Computed values

Crystal	Symmetry	System	Method	Remark	Result
BeTe	F-43m	O on Te's site	DFT-HSE06	-	ε(0/2-) − Ev 1.40 eV; Ec − ε(0/2-) 1.29 eV
CdAlSbS	R3m, No. 160	nitrogen on the sulfur site (N_S)	DD-RSH-CAM	-	ε(0/-) − Ev 0.05 eV; Ec − ε(0/-) 1.20 eV
C-type Sc2O3	-	scandium–oxygen divacancy (V_Sc–V_O)	DFT-r2SCAN	the host may rearrange around v_O–v_Sc(+2)	ε(2+/-) − Ev 0.58 eV
P4ON6	Pnnm, No. 58	sulfur on the nitrogen site (S_N), Wyckoff site 8h, x = 0.18, y = 0.88, z = 0.3	r2SCAN with HSE06 band edges	further charges may be stable	ε(+/-) − Ev 3.24 eV; Ec − ε(+/-) 2.78 eV
Na2Te2O5	C2/c, No. 15	chlorine on the oxygen site (Cl_O), 8f site, fractional coordinates 0.15, 0.5, 0.25	DD-RSH-CAM	further charges may be stable	ε(+/-) − Ev 3.90 eV; Ec − ε(+/-) 1.49 eV
AgGa3As2Se2	P-4m2, No. 115	magnesium on the gallium site (Mg_Ga), Wyckoff 2f, x = 0.5, y = 0.5, z = 0.26	DFT-HSE06	-	ε(0/-) − Ev 0.05 eV; Ec − ε(0/-) 0.89 eV
Ga2Si2O7	P21/c, No. 14	oxygen vacancy (V_O), 4e site (0.3, 0.51, 0.15)	DFT-HSE06	further charges may be stable	ε(2+/0) − Ev 3.34 eV; Ec − ε(2+/0) 2.49 eV
diamond cubic Si	Fd-3m	Au on Si's site next to interstitial Si	DFT-HSE06	Au_Si–Si_i(+1) has rearranged away from the named sites	ε(+/-) − Ev 0.94 eV; Ec − ε(+/-) 0.20 eV
Cu2In2Se3S	C2, No. 5	hydrogen interstitial defect (H_i)	r2SCAN with HSE06 band edges	-	ε(+/0) − Ev 0.87 eV; Ec − ε(+/0) 0.01 eV
Ba2MgB6O12	R-3, No. 148	magnesium vacancy (V_Mg)	DD-RSH-CAM	-	ε(2+/+) − Ev 1.93 eV; Ec − ε(2+/+) 7.54 eV; ε(-/2-) − Ev 3.27 eV; Ec − ε(-/2-) 6.21 eV
Ag2InBS4	I-4, No. 82	hydrogen interstitial defect (H_i)	r2SCAN with HSE06 band edges	-	ε(+/-) − Ev 1.36 eV; Ec − ε(+/-) 0.79 eV
GaTeCl	Pnnm, No. 58	chromium on the gallium site (Cr_Ga)	DFT-HSE06	-	ε(0/-) − Ev 1.40 eV; Ec − ε(0/-) 1.62 eV; ε(-/3-) − Ev 2.85 eV; Ec − ε(-/3-) 0.18 eV